Cr(111) (Im-3m)/InSe(0001) (R3m) interface, coincidence cell 2 / r2SCAN+rVV10 (remark: this method failed a lab check: work of separation) / ideal work of separation (W_sep) 2.11 J/m2
Nb5N6(0001) (P6_3/mcm)/BaAgP(0001) (P6_3/mmc) interface / r2SCAN+rVV10 (remark: this method failed a lab check: work of separation) / ideal work of separation (W_sep) 1.63 J/m2
TiAl(110) (P4/mmm)/SrBiO3(010) (P2_1/c) interface / r2SCAN+rVV10 (remark: this method failed a lab check: work of separation) / ideal work of separation (W_sep) 4.00 J/m2
YNi2(110) (Fd-3m)/CaCl2(110) (Pnnm) interface / r2SCAN+rVV10 (remark: this method failed a lab check: work of separation) / ideal work of separation (W_sep) 0.747 J/m2
Fe2B(001) (I4/mcm)/ThN(100) (Fm-3m) interface / r2SCAN+rVV10 / ideal work of separation (W_sep) 4.11 J/m2 / shortest interfacial contact distance 1.52 Å / ΔΦ (Fe2B relative to ThN) 3.08 eV
Si3Ge(210) (P-4m2) [diamond structure (310)]/PbTiO3(100) (P4mm) interface / r2SCAN+rVV10 / ideal work of separation (W_sep) 1.30 J/m2 / shortest interfacial contact distance 1.69 Å / interface dipole 1.31 eV
Cu(110) (Fm-3m)/ZrO2(101) (P4_2/nmc) interface, coincidence cell 2 / r2SCAN+rVV10 (remark: this method failed a lab check: work of separation) / ideal work of separation (W_sep) 1.08 J/m2
V3Sn(110) (Pm-3n)/Bi12GeO20(110) (I23) interface / r2SCAN+rVV10 (remark: this method failed a lab check: work of separation) / ideal work of separation (W_sep) 3.86 J/m2
YN(100) (Fm-3m)/BaNiO3(11-20) (P6_3/mmc) interface / r2SCAN+rVV10 / ideal work of separation (W_sep) 1.11 J/m2 / shortest interfacial contact distance 2.27 Å / interface dipole -0.83 eV
ZrO2(100) (Pca2_1)/Sb2Te3(0001) (R-3m) interface / r2SCAN+rVV10 / ideal work of separation (W_sep) 0.346 J/m2 / shortest interfacial contact distance 3.08 Å / interface dipole 0.579 eV
Si(110) (Fd-3m)/TlErS2(0001) (R-3m) interface / r2SCAN+rVV10 / ideal work of separation (W_sep) 0.493 J/m2 / shortest interfacial contact distance 2.59 Å / interface dipole 1.17 eV
TiW(110) (Fd-3m) [bcc (110)]/KErTe2(10-14) (R-3m) interface / r2SCAN+rVV10 (remark: this method failed a lab check: work of separation) / ideal work of separation (W_sep) 1.50 J/m2
CuI(11-20) (P6_3mc)/Lu2O3(100) (Ia-3) interface / r2SCAN+rVV10 / ideal work of separation (W_sep) 1.01 J/m2 / shortest interfacial contact distance 1.85 Å / interface dipole 1.33 eV
Tb(0001) (P6_3/mmc)/MgPd(110) (Pm-3m) interface / r2SCAN+rVV10 / ideal work of separation (W_sep) 2.51 J/m2 / shortest interfacial contact distance 2.81 Å / ΔΦ (Tb relative to MgPd) -0.832 eV
PtSe2(0001) (P-3m1)/BaMg2P2(0001) (P-3m1) interface / r2SCAN+rVV10 (remark: this method failed a lab check: work of separation) / ideal work of separation (W_sep) 0.531 J/m2
ZnSe(100) (F-43m)/CuAlO2(10-10) (P6_3/mmc) interface / r2SCAN+rVV10 / ideal work of separation (W_sep) 0.534 J/m2 / shortest interfacial contact distance 2.10 Å / interface dipole 0.940 eV
Fm-3m Pd(111) on Im-3m Cr(111) / r2SCAN+rVV10 / ideal work of separation (W_sep) 4.32 J/m2 / shortest interfacial contact distance 2.47 Å / ΔΦ (Pd relative to Cr) 1.59 eV
PdGa(110) (P2_13)/SrHg(110) (Pm-3m) interface / r2SCAN+rVV10 / ideal work of separation (W_sep) 1.98 J/m2 / shortest interfacial contact distance 2.70 Å / ΔΦ (PdGa relative to SrHg) 1.62 eV
Ag3PO4(110) (P-43n)/CdS(110) (F-43m) interface / r2SCAN+rVV10 / ideal work of separation (W_sep) 0.938 J/m2 / shortest interfacial contact distance 2.19 Å / interface dipole -0.0886 eV
Bi2Al4O9(010) (Pbam)/CaPtF6(01-12) (R-3) interface / r2SCAN+rVV10 / ideal work of separation (W_sep) 0.250 J/m2 / shortest interfacial contact distance 2.50 Å / interface dipole -0.874 eV
ZnSe2(100) (Pa-3)/BaSnO3(100) (Pm-3m) interface / r2SCAN+rVV10 / ideal work of separation (W_sep) 0.647 J/m2 / shortest interfacial contact distance 1.95 Å / interface dipole 0.408 eV
Pnma CaTiO3(001) on I-42d CuGaSe2(110) / r2SCAN+rVV10 / ideal work of separation (W_sep) 1.08 J/m2 / shortest interfacial contact distance 1.90 Å / interface dipole -1.44 eV
Al3Sc(111)/ZrSi2(111) (C49 structure) / r2SCAN+rVV10 / separation work 2.06 J/m2 / min(W_sep, 2γ_metal) 2.06 J/m2 / θc 68 ° / film–substrate separation 1.89 Å
BiOBr(001) (P4/nmm)/Sr2Nb2O7(010) (Cmc2_1) interface / r2SCAN+rVV10 / ideal work of separation (W_sep) 0.357 J/m2 / shortest interfacial contact distance 3.18 Å / interface dipole 0.0419 eV
TiN(001)/V-terminated VB2(0001) (aluminium diboride structure) / r2SCAN+rVV10 (remark: this method failed its lab check) / separation work 3.08 J/m2 / min(W_sep, 2γ_metal) 3.08 J/m2
P63/mmc MoSe2(0001) on P42/mnm TiO2(110) / r2SCAN+rVV10 / ideal work of separation (W_sep) 0.31 J/m2 / shortest interfacial contact distance 3.13 Å / interface dipole -0.14 eV
AlF3(10-14) (R-3c)/AlInAs2(112) (P-4m2) [zincblende (110)] interface / r2SCAN+rVV10 / ideal work of separation (W_sep) 0.86 J/m2 / shortest interfacial contact distance 1.82 Å / interface dipole 1.42 eV
RbSmS2(11-20) (R-3m)/SrTiO3(100) (Pm-3m) interface / r2SCAN+rVV10 / ideal work of separation (W_sep) 0.976 J/m2 / shortest interfacial contact distance 2.32 Å / interface dipole -0.424 eV
NbRuSb(110) (F-43m)/CuAlTe2(110) (I-42d) interface / r2SCAN+rVV10 / ideal work of separation (W_sep) 1.94 J/m2 / shortest interfacial contact distance 2.57 Å / interface dipole 0.137 eV
I4/mmm Ba2ZrO4(001) on Pm-3m SrTiO3(100) / r2SCAN+rVV10 / ideal work of separation (W_sep) 1.19 J/m2 / shortest interfacial contact distance 1.84 Å / interface dipole -2.41 eV
Pm-3m ScAl3(111) on R-3m B13C2(0001) / r2SCAN+rVV10 / ideal work of separation (W_sep) 3.68 J/m2 / shortest interfacial contact distance 2.16 Å / ΔΦ (ScAl3 relative to B13C2) -0.878 eV
ScAlN2(010) (Pmc2_1) [wurtzite (10-10)]/SiC2N4(110) (Pn-3m) interface, coincidence cell 2 / r2SCAN+rVV10 / ideal work of separation (W_sep) 0.366 J/m2 / shortest interfacial contact distance 2.26 Å / interface dipole -1.49 eV